r2SCAN meta-GGA predicts that tetragonal cesium technetium fluoride (Cs3TcF7) in P4/mbm, #127 has a volume of the unit cell of 455.6 Å³, a number of formula units Z of 2 and a volume per atom of 20.71 Å³.
SevenNet-l3i5 (machine-learned potential) predicts that SnSi3O8 in Immm has a volume of the unit cell of 218.2 Å³ and a number of formula units Z of 2.
r2SCAN meta-GGA gives Zn2BeO3 in Imm2 a volume of the unit cell (12 atoms) of 118.8 Å³.
r²SCAN-L gives Gd3AlC in Pm-3m a volume of the unit cell (Z = 1) of 119.4 Å³.
vdW-DF-cx predicts that BaSnS2 in P21/m has a volume of the unit cell of 226.8 Å³ and a number of formula units Z of 2.
GGA-PBEsol gives trigonal P2O2S in P-3m1, #164 a volume of the unit cell (Z = 1) of 70.38 Å³ and a volume per atom of 14.08 Å³.
DFT-LDA predicts that tetragonal ordered MgSn0.5Si0.5N2 in I-4, #82 has a volume of the unit cell (16 atoms) of 191.1 Å³.
PET-OMat-S (machine-learned potential) predicts that cubic ordered V3Sn0.5Si0.25Ge0.25 in Fm-3, #202 has a volume of the unit cell (64 atoms) of 916.6 Å³.
HSE06 hybrid DFT predicts that Mn2Co3Al in Cmmm (remark: doubtful) has a volume of the unit cell of 160.7 Å³ and a number of atoms in the cell of 12.
GGA-PBEsol predicts that tetragonal AgCuHgSiS4 in I-4, #82 has a volume of the unit cell of 322.1 Å³ and a number of formula units Z of 2.
GGA-PBE predicts that HgCo2O4 in Pmma has a volume of the unit cell (Z = 2) of 188.3 Å³.
GGA-PBEsol predicts that trigonal indium gallium aluminum phosphide (InGa4AlP6) in P3m1, #156 has a volume of the unit cell of 252.1 Å³ and a number of atoms in the cell of 12.
GGA-PBE predicts that orthorhombic Pd5AuSn2 intermetallic in Amm2, #38 has a volume of the unit cell of 275.3 Å³ and a number of atoms in the cell of 16.
HSE06 hybrid DFT gives orthorhombic LaYPtCu intermetallic in Amm2, #38 a volume of the unit cell (8 atoms) of 190.3 Å³.
r2SCAN meta-GGA gives ε-titanium monoxide a volume of the unit cell of 61.56 Å³, a number of atoms in the cell of 6 and a volume per atom of 10.26 Å³.
r²SCAN+U predicts that rhombohedral manganese thorium iodide (MnThI6) in R3, #146 has a volume of the unit cell (hexagonal axes, 24 atoms) of 1066 Å³.